Simulation summary

When intermetallic Zr3Ta3FeGa2 [#189] is calculated with DFT-r2SCAN, the ΔE_hull is 70 meV/atom, the atomisation energy per atom is 6.00 eV atom⁻¹, the N(EF) is 0.70 per eV per atom, the unenhanced Sommerfeld coefficient γ is 14.76 mJ/(mol K²), the volumetric mass density is 10.29 g/cm^3 and the spin-orbit-corrected formation energy per atom is -0.303 eV atom⁻¹. We ran PBEsol+DMFT on the (110) surface of Zr3RuO [Cmcm] (9.4 Å film) and found that its Sommerfeld coefficient γ is 11.075 mJ/(mol K²). We ran DFT-r2SCAN on NaCaSiO3(OH) [#4] and found that its heat capacity at 50 K and constant volume is 19.2 J/(mol K), its heat capacity at 100 K and constant volume is 56.0 J/(mol K), its heat capacity at 200 K and constant volume is 104.0 J/(mol K), its heat capacity at 298 K and constant volume is 129.6 J/(mol K), its heat capacity at 600 K and constant volume is 167.2 J/(mol K) and its heat capacity at 1000 K and constant volume is 184.0 J/(mol K). We ran r2SCAN+rVV10 on La4GeSb2Se [P2/m] and found that its ΔE_hull is 19 meV/atom, its atomisation energy per atom is 5.24 eV atom⁻¹, its N(EF) is 0.12 per eV per atom, its unenhanced Sommerfeld coefficient γ is 2.32 mJ/(mol K²), its volumetric mass density is 6.14 g/cm^3 and its spin-orbit-corrected formation energy per atom is -1.588 eV atom⁻¹. We ran DFT-r2SCAN on amorphous Ca55Al45 (remark: a learned potential made the glass) and found that its vibrational entropy (300 K) is 4.22 k_B per atom and its ZPE is 29.9 meV/atom. When the scandium ruthenium germanide ScRu2Ge2 [#139] (element: Sc) is calculated with r2SCAN, harmonic, at constant volume, the harmonic vibrational heat capacity at 298 K calculated with r2SCAN is 115.5 J/(mol K). We ran r2SCAN, harmonic on PdPtBe4 [F222] (element: Be) and found that its upper-to-lower edge frequency ratio of the lowest phonon band gap (r2SCAN, 1 if no gap) is 1, its r2SCAN zero-point vibrational energy is 61.8 meV/atom, its DFT (r2SCAN) vibrational entropy at T = 298 K is 120.6 J/(mol K), its beryllium phonon band centre ωav (r2SCAN) is 427 cm⁻¹, its beryllium mean force constant ⟨F⟩ calculated with r2SCAN is 102 N/m and its RMS displacement of Be along one axis at 0 K (r2SCAN) is 0.0693 Å. When intermetallic Ba2Au3ZnIn4 [#115] is calculated with DFT-r2SCAN, the ΔE_hull is 28 meV/atom, the atomisation energy per atom is 3.13 eV atom⁻¹, the N(EF) is 0.53 per eV per atom, the unenhanced Sommerfeld coefficient γ is 12.5 mJ/(mol K²), the volumetric mass density is 8.82 g/cm^3 and the spin-orbit-corrected formation energy per atom is -0.595 eV atom⁻¹. We ran PBEsol+DMFT on intermetallic Nb3Fe [#123] and found that its Sommerfeld coefficient γ is 12.324 mJ/(mol K²). When MgHf2Au6 [C2/m] is calculated with DFT-r2SCAN, the ΔE_hull is 16 meV/atom, the atomisation energy per atom is 4.45 eV atom⁻¹, the N(EF) is 0.31 per eV per atom, the unenhanced Sommerfeld coefficient γ is 6.57 mJ/(mol K²), the volumetric mass density is 15.85 g/cm^3 and the spin-orbit-corrected formation energy per atom is -0.595 eV atom⁻¹. We ran r2SCAN+rVV10 on the cesium rubidium plutonium bromide Cs3RbPu2Br9 [#12] and found that its ΔE_hull is 28 meV/atom, its atomisation energy per atom is 3.57 eV atom⁻¹, its N(EF) is 0.43 per eV per atom, its unenhanced Sommerfeld coefficient γ is 15.2 mJ/(mol K²), its volumetric mass density is 4.53 g/cm^3 and its spin-orbit-corrected formation energy per atom is -1.942 eV atom⁻¹. When Ni2Pt8Au [C2/m] is calculated with DFT-r2SCAN, the ΔE_hull is 36 meV/atom, the atomisation energy per atom is 5.33 eV atom⁻¹, the N(EF) is 0.83 per eV per atom, the unenhanced Sommerfeld coefficient γ is 21.4 mJ/(mol K²), the volumetric mass density is 19.1 g/cm^3 and the spin-orbit-corrected formation energy per atom is -0.033 eV atom⁻¹.